Simulation summary

Task: estimate the r²SCAN result for LaPtAl (No. 57).
Answer: real permittivity ε′ at 633 nm -1.8 and imaginary part of the dielectric function at 633 nm 19

Task: estimate the r²SCAN result for AgAl2O2(AsO4) (No. 15).
Answer: mean Bader charge on silver atoms 0.72 e, mean Bader charge on aluminum atoms 2.59 e, mean Bader charge on arsenic atoms 2.90 e and mean Bader charge on oxygen atoms -1.47 e

Task: estimate the r2SCAN+rVV10 result for K2PbPuSe4 (No. 10).
Answer: Vzz(Pb) 2.25 ×10²¹ V/m² and EFG asymmetry parameter η at the Pb site 0.30

Q: What does r²SCAN give for the (010) Cu3AsS4 surface (No. 31) (terminated by Cu2S2 over CuAsS2, from the bulk band edges)?
A: The E_vac − E_CBM is 4.85 eV.

Q: What does HSE06 give for NiCo2Cd3 (No. 123) (on the lattice of NiCo2Al3) (remark: doubtful)?
A: The lowest q = 0 optical phonon frequency ν_opt (minus sign if imaginary) is 124.7 cm-1.

Task: estimate the HSE06 result for beta1-potassium hexafluorouranate(IV).
Answer: highest spin moment of any atom 1.697 μ_B

Q: What does HSE06 give for a F-on-O substitution complexed with interstitial H in tetragonal stannous oxide?
A: The E(2+/0) - E_VBM is 0.29 eV.

Q: What does r²SCAN give for the (010) TiTa4W3 surface (No. 47) (terminated by TiTa2W over Ta2W2)?
A: The work function φ is 4.72 eV.

Q: What does r2SCAN+U give for Ca3ZnCoO6 (No. 15)?
A: The mean Ca Bader volume is 11.2 Å3, the mean Zn Bader volume is 9.9 Å3, the mean Co Bader volume is 6.5 Å3 and the mean O Bader volume is 12.5 Å3.

Q: What does r²SCAN give for CuAlSiSe4 (No. 82)?
A: The Cu RMS displacement per axis at 0 K is 0.053 Å, the Al RMS displacement per axis at 0 K is 0.052 Å, the Si RMS displacement per axis at 0 K is 0.049 Å and the Se RMS displacement per axis at 0 K is 0.043 Å.

Q: What does r²SCAN give for Pd2OF2 (I41/amd)?
A: The strongest infrared line wavenumber is 419 cm-1, the IR intensity of the most intense mode is 387 km/mol, the total IR intensity is 958 km/mol and the highest longitudinal-optic (LO) polar mode frequency is 703 cm-1.

Task: estimate the HSE06+D3(BJ) result for C10H6Ga2F4N4 (C2/m) (+1.5% uniaxial strain along [001]) (remark: doubtful).
Answer: direction-averaged hole mass mh (harmonic mean) 3.211 m_e